DFT results

| formula | space group | theory | result |
|---|---|---|---|
| UPbLi₂Br₈ | #2 | r2SCAN+U | hole band mass in a direction inclined at 7° to [001] 1.1 m_0; valence-band hole effective mass at an angle of 19° to a 3.6 m_0; hole effective mass at 17° from the normal to the ac plane 5.9 m_0 |
| Be₂PbBaF₈ | #12 | r2SCAN meta-GGA | hole effective mass along the b axis 3.8 m_0; hole eff. mass (17° from ab-plane normal) 33 m_0 |
| Li₂CrAsO₇C | #11 | r2SCAN+U | hole effective mass along the b axis 2.2 m_0 |
| AlGaCdS₄ | #82 | r2SCAN meta-GGA | effective hole mass parallel to the ab plane 2.6 m_0; hole mass parallel to the c-axis 1.9 m_0 |